Calculated properties

Calculations on cubic Co2ZrSc (space group Fm-3m) with r²SCAN yield a total magnetic moment of 1.2 μB per formula unit.
With PBE, we obtain for orthorhombic AgVLu (space group Fmm2) a magnetic moment per formula unit of 0.00 μB.
With r²SCAN, we obtain for tetragonal Ga2AgAsS2 (space group I-4m2) a total magnetic moment per formula unit of 0.00 μB.
With r²SCAN, we obtain for Tl2MnCl6 (space group Fm-3m) (remark: other calculations of this phase find no net moment) a M_tot per f.u. of 3.00 Bohr magnetons.
With r²SCAN+rVV10, we obtain for monoclinic W3ZrSrBa3O6N6 (space group Cc) a net moment per formula unit of 0.00 μB.
With PBE, we obtain for rhombohedral InCo3Si6 (space group R-3m) a total spin moment of 0.00 μB/formula unit.
Calculations on cubic AgMg7 (space group Im-3m) with r²SCAN yield a magnetic moment of 0.00 μB per formula unit.
Calculations on cubic Pt7Co (space group Fm-3m) with r²SCAN yield a net magnetic moment of 4.71 μB per formula unit.
With LDA, we obtain for monoclinic Ni2PtPd (space group P2/m) (remark: another spin order may be lower) a net magnetisation of 2.10 μB per formula unit.
Calculations on trigonal Mn2CaAs2 (space group P-3m1) with r²SCAN yield a total spin moment of 0.00 μB/formula unit.
With r²SCAN+rVV10, we obtain for rhombohedral SnAu2Sb3 (space group R-3) a total spin moment per formula unit of 0.00 μB.
With r²SCAN, we obtain for La6N5 (space group C2/m) a net moment of 1.11 μB/formula unit.
With r²SCAN, we obtain for CsCe(SeO4)2 (space group P-3) a magnetic moment of 0.00 μB/formula unit.
With r²SCAN+U+rVV10, we obtain for orthorhombic TiGeO4 (space group Cmmm) a net magnetic moment of 0.00 μB/formula unit.
With r²SCAN+rVV10, we obtain for rock-salt gadolinium nitride a total spin moment of 7.0 μB per formula unit.
Calculations on CdGaSbS (space group R3m) with r²SCANh yield a net magnetisation of 0.00 μB per formula unit.
Calculations on monoclinic Mn2BiSbO6 (space group Cm) with vdW-DF (remark: another spin order may be lower) yield a magnetic moment of 8.0 μB/formula unit.
With r²SCAN, we obtain for MoB2 (space group I41/amd) a magnetic moment of 0.00 μB per formula unit.
With HISS, we obtain for C4H14Cl2CoN2O6 (space group P21/c) (remark: another spin order may be lower) a total spin moment of 3.00 μB per formula unit.
With r²SCAN, we obtain for tetragonal Co2MnNb (space group P4/mmm) a net magnetic moment of 5.9 μB/formula unit.
Calculations on monoclinic Ru4B (space group Cm) with r²SCAN yield a M_tot per f.u. of 0.00 Bohr magnetons.
With r²SCAN, we obtain for monoclinic ReCuF6 (space group Cc) a magnetic moment of 2.0 μB per formula unit.
With v2-sregTM, we obtain for Fe2InN (space group P63/mmc) (remark: another spin order may be lower) a magnetic moment per formula unit of 1.73 μB.
Calculations on hexagonal strontium manganite (space group P6_3/mmc) with PBE (remark: other calculations of this phase find no net moment) yield a magnetic moment of 3.0 μB per formula unit.
With PBE, we obtain for hexagonal Pt2DySb (space group P6_3/mmc) (remark: 4f moments left out) a magnetic moment of 0.00 μB per formula unit.
With r²SCAN, we obtain for monoclinic Na2AgC2O6 (space group P2_1/c) a total magnetic moment of 0.00 μB per formula unit.
With r²SCAN+rVV10, we obtain for Hf2GaSb3 (space group P-4m2) a total magnetic moment of 0.00 μB per formula unit.
Calculations on tetragonal NiCoPd4 (space group P4/nmm) with HSE06 (remark: another spin order may be lower) yield a net moment per formula unit of 4.60 μB.
With r²SCAN, we obtain for tetragonal Al47Sc16Si (space group I4/mmm) a magnetic moment per formula unit of 0.00 μB.
Calculations on trigonal MnCaNa2P2O8 (space group P-3m1) with revTPSS (remark: another spin order may be lower) yield a total spin moment of 5.00 μB per formula unit.
With r²SCAN, we obtain for rhombohedral Fe2BiLaO6 (space group R32) (remark: another spin order may be lower) a magnetic moment of 8.65 μB/formula unit.
With r²SCAN+rVV10, we obtain for monoclinic IrPt5Cu4Te11I4 (space group C2/m) a magnetic moment of 0.00 μB/formula unit.